{"compound": "ordered YSe0.75S0.25", "space_group": "Pm-3m", "method": "r2SCAN+rVV10", "formation energy [eV/atom]": -2.1}
{"compound": "fcc iron", "system": "uniaxial strain ε = -0.5% along [110]", "method": "DFT (PBEsol)", "magnetic moment [μB/atom]": 0.4, "measured": "Fe (fcc, Fm-3m): saturation moment per atom = 2.5 μB (film, metastable fcc, epitaxial, high-spin, lattice constant 3.65 A)"}
{"compound": "Rh2PdIn3", "space_group": "P4/mmm", "method": "DFT (r2SCAN)", "mean Bader charge (Rh) [e]": -0.70, "mean Bader charge (Pd) [e]": -0.60, "mean Bader charge (In) [e]": 0.66}
{"compound": "V3GeN2", "space_group": "P63/mmc", "method": "PBEsol+DMFT", "largest lasting moment of a d shell in the paramagnet [μB]": 0.427, "largest instantaneous moment of a d shell [μB]": 1.856, "mass enhancement of the quasiparticles": 1.502}
{"compound": "CaIr2P2", "space_group": "P3221", "system": "valence-band holes", "method": "r2SCAN+SOC", "remark": "The undoped crystal's own electrons and holes change the coefficient by 10 μV/K or more up to 10¹⁸ per cm³ at 300 K, up to 10²⁰ at 600 K and up to 10²⁰ at 900 K, and the second set's often at heavier doping and lower temperature too. Those values, of which some even have their sign reversed, hang on the gap, and on giving electrons and holes the same relaxation time. r2SCAN usually makes a gap too narrow. HSE06 gives these bands a gap of 0.57 eV", "Seebeck coefficient at 300 K (doping 1e+18 per cm³) [μV/K]": 573, "Seebeck coefficient at 300 K (doping 1e+19 per cm³) [μV/K]": 395, "Seebeck coefficient at 300 K (doping 1e+20 per cm³) [μV/K]": 215, "Seebeck coefficient at 300 K (doping 1e+21 per cm³) [μV/K]": 77}
{"compound": "Sc3Cu5", "space_group": "P-62m", "method": "DFT (r2SCAN)", "volume [Å³/atom]": 16}
{"compound": "SrAgZn2In", "space_group": "Imm2", "method": "DFT (r2SCAN)", "interband ε2 (0.5 eV)": 50, "interband ε2 (0.75 eV)": 32, "interband ε2 (1 eV)": 32, "interband ε2 (1.25 eV)": 29, "interband ε2 (1.5 eV)": 26, "interband ε2 (2 eV)": 13}
{"compound": "CsF2", "space_group": "I4/mmm", "method": "PET-OMAD-S (machine-learned potential)", "lowest optical phonon at the zone centre (negative if imaginary) [cm⁻¹]": 115.9}
{"compound": "film of tetragonal MoO2 (100) on monoclinic ZrO2 (110)", "method": "r2SCAN+rVV10", "shortest distance across [Å]": 1.79, "interface dipole [eV]": 1.84}
{"compound": "LaTi2CoPd", "space_group": "I4mm", "method": "MACE-MPA-0 (machine-learned potential)", "formation energy [eV/atom]": -0.4}
{"compound": "La3ScMg2", "space_group": "P4/mmm", "method": "DFT (r2SCAN)", "states at the Fermi level [per eV per atom]": 1.21}
{"compound": "HfPdAs2", "space_group": "P4/nmm", "method": "DFT (r2SCAN)", "interband ε2 (0.5 eV)": 67, "interband ε2 (0.75 eV)": 29, "interband ε2 (1 eV)": 34, "interband ε2 (1.25 eV)": 37, "interband ε2 (1.5 eV)": 33, "interband ε2 (2 eV)": 19}
{"compound": "MoO(PO4)", "space_group": "P4/n", "system": "(001) surface", "method": "r2SCAN+rVV10", "surface ionization energy [eV]": 6.3}
{"compound": "Ti3AuIn2", "space_group": "P4/mmm", "method": "DFT (r2SCAN)", "interband ε2 (3 eV)": 12, "interband ε2 (5 eV)": 15}
{"compound": "La2Ag5Al5", "space_group": "Pmmm", "method": "r2SCAN, with independent particles", "film's extinction coefficient k at 193 nm": 1.82, "film's refractive index n at 193 nm": 0.93, "thickness for an optical density of 3 at 193 nm [nm]": 62}
{"compound": "BaSrNiRh", "space_group": "R3m", "method": "r2SCAN+rVV10", "elastic constant (C11) [GPa]": 78.9, "elastic constant (C12) [GPa]": 34.3, "elastic constant (C13) [GPa]": 4.1, "elastic constant (C33) [GPa]": 25.9, "elastic constant (C44) [GPa]": 1.4, "elastic constant (C14) [GPa]": 0.8}
{"compound": "V2CoNiIr2Al2", "space_group": "P-4m2", "method": "DFT (r2SCAN)", "log moment slope with log volume": 0.80, "hydrostatic bulk modulus [GPa]": 224}
{"compound": "(101)-oriented LaMnSi surface", "space_group": "Pnma", "method": "RPBE", "adsorption energy of whole N2 in RPBE [eV]": -1.46}
{"compound": "Sr2MnRh2", "space_group": "Immm", "method": "DFT (r2SCAN)", "field gradient Vzz (Sr) [×10²¹ V/m²]": -6.40, "field gradient's asymmetry (Sr)": 0.51, "quadrupole coupling size (Sr) [MHz]": 47.2, "highest NQR line (Sr) [MHz]": 7.70, "field gradient Vzz (Mn) [×10²¹ V/m²]": 8.29, "field gradient's asymmetry (Mn)": 0.62}
{"compound": "(11-20)-oriented TbCdSn surface", "space_group": "P63/mmc", "method": "DFT (r2SCAN)", "work function [eV]": 4.3}
{"compound": "CaNiC", "space_group": "P42/mmc", "system": "on the lattice of CaNiN", "method": "SevenNet-0 (machine-learned potential)", "lowest optical phonon at the zone centre (negative if imaginary) [cm⁻¹]": 99.49}
{"compound": "La6Ni3Cu", "space_group": "P21/m", "method": "DFT (r2SCAN)", "mean Bader charge (La) [e]": 0.92, "mean Bader charge (Ni) [e]": -1.41, "mean Bader charge (Cu) [e]": -1.28}
{"compound": "V14MoAu", "space_group": "P4/mmm", "method": "DFT (r2SCAN)", "log moment slope with log volume": 9.74, "hydrostatic bulk modulus [GPa]": 171}
{"compound": "Sc3Ni4Sn2Si2", "space_group": "Immm", "method": "DFT (r2SCAN)", "colour CIELAB (L*)": 77, "colour CIELAB (a*)": -3, "colour CIELAB (b*)": 2, "colour CIELAB (C*)": 4}
{"compound": "Na2AgAsSe4", "space_group": "I-4", "method": "r2SCAN+rVV10", "electrons per atom (filled shells, Ag 4d)": 9.8, "band centre from the valence band top (filled shells, Ag 4d) [eV]": -3.68, "electrons per atom (filled shells, As 4s)": 1.5, "band centre from the valence band top (filled shells, As 4s) [eV]": -12.76, "electrons per atom (filled shells, As 4p)": 2.9, "electrons per atom (filled shells, Se 4p)": 4.7}
{"compound": "K2In3GaBr6", "space_group": "C2/m", "method": "r2SCAN+rVV10", "energy above hull [meV/atom]": 92, "cohesive energy [eV/atom]": 2.87, "density [g/cm³]": 3.92}
{"compound": "Y3IrO6", "space_group": "R-3", "system": "Hf_Y, in the growth environment that most promotes this defect", "method": "r2SCAN with HSE06 band edges", "remark": "further charges may be stable", "formation energy with Fermi level in mid gap [eV]": 2.00}
{"compound": "(211)-oriented fluorite-type PtSn2 surface", "space_group": "Fm-3m", "method": "DFT (r2SCAN)", "surface energy [J/m2]": 0.7}
{"compound": "Zr3S4", "space_group": "Cmmm", "method": "DFT (r2SCAN)", "density [g/cm³]": 4.83, "energy above competing phases [meV/atom]": 54, "cohesive energy [eV/atom]": 5.92, "states at Fermi level [per eV per atom]": 0.48}
{"compound": "film of tetragonal Ba3In2O6 (001) on cubic GeTe (100)", "method": "r2SCAN+rVV10", "work of separation [J/m²]": 0.93, "shortest distance across [Å]": 1.92}
{"compound": "CuIn5Se8", "space_group": "P-42m", "method": "r2SCAN+rVV10", "elastic constant (C11) [GPa]": 50.5, "elastic constant (C12) [GPa]": 32.1, "elastic constant (C13) [GPa]": 28.7, "elastic constant (C33) [GPa]": 51.0, "elastic constant (C44) [GPa]": 25.2, "elastic constant (C66) [GPa]": 30.0}
{"compound": "α-quartz silicon dioxide", "space_group": "P3221", "system": "Mg_Si–P_Si complex", "method": "PBE0", "remark": "the host may rearrange around Mg_Si–P_Si(+2); the host may rearrange around Mg_Si–P_Si(+1)", "transition level above valence band (+2/+1) [eV]": 1.01}